DFT results

nickel beryllium silicide NiBeSi (F-43m) by DFT (r2SCAN) → shear modulus 39 GPa, tensile modulus 107 GPa
CoNi<sub>2</sub>Be<sub>5</sub> intermetallic (P4/mmm) by DFT (r2SCAN) → shear modulus 131 GPa, tensile modulus 316 GPa
TmNi2Al3 (No. 191) by DFT (PBE) → shear modulus 70.5 GPa, tensile modulus 176 GPa
Na<sub>3</sub>SbO<sub>4</sub> (P2/c) by DFT (r2SCAN) → shear modulus 51.5 GPa, tensile modulus 127 GPa